First-principles data

r²SCAN run on La2Ni2Ge [Immm] finished: (ρλ)_max (worst transport axis) = 35.1 ×10⁻¹⁶ Ω m²
r²SCAN run on hexagonal Ti6PdSb2 [P-62m] finished: (ρλ)_max (worst transport axis) = 66.4 ×10⁻¹⁶ Ω m²
r2SCAN+rVV10 run on Ag2(SO4)F [C2] finished: (ρλ)_max (worst transport axis) = 148 ×10⁻¹⁶ Ω m²
r²SCAN run on orthorhombic BaAg2ZnGa [Imm2] finished: (ρλ)_max (worst transport axis) = 28.5 ×10⁻¹⁶ Ω m²
r²SCAN run on Ba2AuGe [P21/m] finished: (ρλ)_max (worst transport axis) = 69.6 ×10⁻¹⁶ Ω m²
r²SCAN run on monoclinic La8RuRh2Pd [P2/m] finished: (ρλ)_max (worst transport axis) = 28.2 ×10⁻¹⁶ Ω m²
r²SCAN run on rhombohedral Hf3NbC2N2 [R-3m] finished: (ρλ)_max (worst transport axis) = 13.8 ×10⁻¹⁶ Ω m²
r²SCAN run on orthorhombic Yb4Ge3Si [Pmm2] finished: (ρλ)_max (worst transport axis) = 26.9 ×10⁻¹⁶ Ω m²
r²SCAN run on Ti3Pt2Si3 [Cmcm] finished: (ρλ)_max (worst transport axis) = 22.5 ×10⁻¹⁶ Ω m²
r²SCAN run on monoclinic Sr2CeBiO6 [P21/c] finished: (ρλ)_max (worst transport axis) = 44.9 ×10⁻¹⁶ Ω m²
r²SCAN run on hexagonal BaAg5 [P6/mmm] finished: (ρλ)_max (worst transport axis) = 21.5 ×10⁻¹⁶ Ω m²
r²SCAN run on monoclinic Au7Sn [C2/m] finished: (ρλ)_max (worst transport axis) = 12.3 ×10⁻¹⁶ Ω m²
r²SCAN run on tetragonal YRh2Zn4 [P42/mnm] finished: (ρλ)_max (worst transport axis) = 18.0 ×10⁻¹⁶ Ω m²
r²SCAN run on Pa2NiC2 [I4/mmm] finished: (ρλ)_max (worst transport axis) = 33.2 ×10⁻¹⁶ Ω m²
r²SCAN run on monoclinic V2Ni5Pt5 [C2/m] finished: (ρλ)_max (worst transport axis) = 17.7 ×10⁻¹⁶ Ω m², degree of transport spin polarisation = 6 %
r²SCAN run on LaPd4Zn6 [P-6m2] finished: (ρλ)_max (worst transport axis) = 23.0 ×10⁻¹⁶ Ω m²
r²SCAN run on tetragonal ScRh2In [P4/mmm] finished: (ρλ)_max (worst transport axis) = 57.7 ×10⁻¹⁶ Ω m²
r²SCAN run on La3RhIn5 [P-62m] finished: (ρλ)_max (worst transport axis) = 58.3 ×10⁻¹⁶ Ω m²
r²SCAN run on tetragonal La6AuIn [I4/mmm] finished: (ρλ)_max (worst transport axis) = 25.2 ×10⁻¹⁶ Ω m²
r²SCAN run on tetragonal La2Zn4InAl3 [P-4m2] finished: (ρλ)_max (worst transport axis) = 25.2 ×10⁻¹⁶ Ω m²
r²SCAN run on monoclinic La8CuGa2 [C2/m] finished: (ρλ)_max (worst transport axis) = 37.8 ×10⁻¹⁶ Ω m²
r²SCAN run on monoclinic Ca3Pt4Ga7 [C2/m] finished: (ρλ)_max (worst transport axis) = 35.0 ×10⁻¹⁶ Ω m²
r²SCAN run on hexagonal Zr6NiSb2 [P-62m] finished: (ρλ)_max (worst transport axis) = 56.1 ×10⁻¹⁶ Ω m²
r²SCAN run on rhombohedral HfAu4Al2 [R-3m] finished: (ρλ)_max (worst transport axis) = 14.5 ×10⁻¹⁶ Ω m²
r²SCAN run on orthorhombic Zr2NbGe6 [C222] finished: (ρλ)_max (worst transport axis) = 20.8 ×10⁻¹⁶ Ω m²
r²SCAN run on tetragonal Ba5Sr4In4 [I4/m] finished: (ρλ)_max (worst transport axis) = 51.9 ×10⁻¹⁶ Ω m², degree of transport spin polarisation = 6 %
r2SCAN+rVV10 run on rhombohedral YScTe2 [R-3m] finished: (ρλ)_max (worst transport axis) = 13.4 ×10⁻¹⁶ Ω m²
r²SCAN run on rhombohedral HfTa3Fe8 [R3m] finished: (ρλ)_max (worst transport axis) = 17.7 ×10⁻¹⁶ Ω m², degree of transport spin polarisation = -13 %
r²SCAN run on orthorhombic Mo3RuB3 [Cmcm] finished: (ρλ)_max (worst transport axis) = 14.2 ×10⁻¹⁶ Ω m²
r²SCAN run on tetragonal Ru2Zn2P [P4/mbm] finished: (ρλ)_max (worst transport axis) = 41.8 ×10⁻¹⁶ Ω m²
r²SCAN run on tetragonal CoNi15Zn4 [P4/mmm] finished: (ρλ)_max (worst transport axis) = 15.7 ×10⁻¹⁶ Ω m², degree of transport spin polarisation = 52 %
r²SCAN run on orthorhombic BaIr2Al5 [Immm] finished: (ρλ)_max (worst transport axis) = 31.5 ×10⁻¹⁶ Ω m²